## ordered W<sub>0.5</sub>Mo<sub>0.5</sub>O<sub>3</sub> (P4mm, #99)
MACE-MPA-0 (machine-learned potential) results
cell volume: 116.6 Å³
number of atoms in the cell: 8

## WSO<sub>6</sub> (P4mm, #99)
PW91 results
unit cell volume: 103.0 Å³
number of atoms in the cell: 8

## VTc (Pm-3m, #221)
DFT (PBE) results
unit cell volume: 27.56 Å³
number of atoms in the cell: 2
volume per atom: 13.78 Å³

## ZrFe4Au (F-43m)
HISS results
conventional cell volume: 357.9 Å³
number of atoms in the cell: 24
volume per atom: 14.91 Å³

## gallium phosphide
DFT (PBEsol) results
cell volume: 160.6 Å³
number of atoms in the cell: 8
volume per atom: 20.07 Å³

## TaMo<sub>3</sub>Rh<sub>2</sub>Co<sub>2</sub> (Fmm2, #42)
HSE12s results
cell volume (Z = 4): 438.1 Å³

## ordered PbS<sub>0.5</sub>Se<sub>0.5</sub> (R-3m, #166)
PET-OMat-S (machine-learned potential) results
unit-cell volume (hexagonal axes): 342.2 Å³
number of atoms in the cell: 12

## rocksalt hafnium nitride (Fm-3m, #225)
AM05 results
unit-cell volume: 91.09 Å³
number of formula units Z: 4

## BiIn<sub>3</sub>Te<sub>2</sub> (I4/mmm, #139)
r2SCAN+rVV10 results
unit cell volume: 357.5 Å³
number of atoms in the cell: 12

## NaIrS2 (P-3m1)
DFT-LDA results
volume of the unit cell: 68.96 Å³
number of atoms in the cell: 4

## EuCd (Pm-3m)
r2SCAN meta-GGA results
unit cell volume (2 atoms): 59.64 Å³

## calcium selenite (Pnma, #62)
DFT (PBE) results
cell volume (Z = 4): 300.4 Å³

## MoSi<sub>2</sub>O<sub>6</sub> (C2/c, #15)
HSE06 hybrid DFT results
volume of the unit cell: 405.1 Å³
number of formula units Z: 4

## ordered WS<sub>1.5</sub>Se<sub>0.5</sub> (P-3m1, #164)
GFN1-xTB (tight binding) results
remark: doubtful: it relaxed to a cell whose proportions differ from the given one's by over 8%
cell volume (12 atoms): 209.3 Å³

## L21 NbCo<sub>2</sub>Al
DFT (PBEsol) results
unit cell volume (Z = 4): 204.9 Å³

## lead hafnate (R3c, #161)
r2SCAN meta-GGA results
unit cell volume (hexagonal axes, Z = 6): 427.2 Å³